At the SevenNet-0 (machine-learned potential) level, Co4Ga6NiPt (I4/mmm, tetragonal) (remark: doubtful: it relaxed to a cell whose proportions differ from the given one's by over 8%) shows a unit-cell volume of 303.1 Å³ and a number of formula units Z of 2.

According to r²SCAN, CSi6Sn3 (Imm2, orthorhombic) has a volume of the conventional unit cell of 435.6 Å³ and a number of atoms in the cell of 20.